First-principles data

## Ag3MnO4 in P-43n
r²SCAN+U results
unit cell volume (16 atoms): 223.2 Å³

## WGe2SiO8 in P3, trigonal
SevenNet-0 (machine-learned potential) results
unit cell volume (Z = 1): 251.3 Å³

## HgSb4S8 in C2/c, monoclinic
r²SCAN+rVV10 results
unit cell volume: 2505 Å³
number of formula units Z: 8
volume per atom: 24.09 Å³

## cubic strontium titanium trioxide
rigid-ion Morse (force field) results
unit cell volume (Z = 1): 60.36 Å³
volume per atom: 12.07 Å³

## beta-trigermanium tetranitride in P6_3/m, hexagonal
GGA-PBEsol results
unit cell volume (Z = 2): 173.0 Å³

## Mg2TiAl in P4/mmm
AM05 results
unit cell volume: 72.61 Å³
number of formula units Z: 1

## yttrium copper selenide Y5CuSe4 in C2/m, monoclinic
r²SCAN results
unit cell volume (20 atoms): 479.8 Å³

## iron nickel phosphide Fe3NiP2 in Pmc2_1, orthorhombic
r²SCAN results
unit cell volume (12 atoms): 131.3 Å³